VMnBe4 (F-43m) / DFT-r2SCAN / volume of the unit cell (24 atoms): 226.3 Å³
Sc3Ag2Zn3 (P-62m) / PET-OMAD-S (machine-learned potential) / unit-cell volume (8 atoms): 147.2 Å³
BaCdZn2 (R3m) / PET-MAD-S 1.6 (machine-learned potential) / volume of the unit cell (hexagonal axes): 325.1 Å³ / number of atoms in the cell: 12
HfTi2TaO8 (Pm) / MACE-MPA-0 (machine-learned potential) / volume of the conventional unit cell (Z = 1): 139.8 Å³
tungsten triselenide (Pm-3m) / PET-MAD-S 1.6 (machine-learned potential) / unit cell volume: 116.9 Å³ / number of atoms in the cell: 4 / volume per atom: 29.22 Å³
NiSe (P4/nmm) / PBE+D3(BJ) / cell volume (Z = 2): 66.59 Å³
NbMo2S2Se4 (Cm) / rVV10 / volume of the unit cell (Z = 2): 374.5 Å³
Ba2ZnSb2 (Cmc21) / DFT-HSE06 / unit cell volume (Z = 4): 732.3 Å³ / volume per atom: 36.62 Å³
C4H7LiO2 (P21/c) / r2SCAN+rVV10 / cell volume (Z = 4): 486.1 Å³
MgCd3S3Te (P3m1) / DFT-PBEsol / volume of the unit cell: 423.3 Å³ / number of formula units Z: 2 / volume per atom: 26.45 Å³
magnesium boron nitride (P4/mmm) / DFT (LDA) / volume of the conventional unit cell (7 atoms): 72.29 Å³
BaMnH3 (Pm-3m) / DFT-r2SCAN / conventional cell volume (Z = 1): 65.85 Å³
uranium borocarbide (Cmcm) / DFT-PBEsol / conventional cell volume: 138.2 Å³ / number of formula units Z: 4
IrAl3 (Cmcm) / PET-MAD-S 1.6 (machine-learned potential) / conventional cell volume (16 atoms): 244.8 Å³
GaBNAs (Amm2) / rev-vdW-DF2 / unit cell volume (Z = 2): 133.8 Å³
YAsS4 (P-1) / r2SCAN+rVV10 / conventional cell volume (12 atoms): 294.1 Å³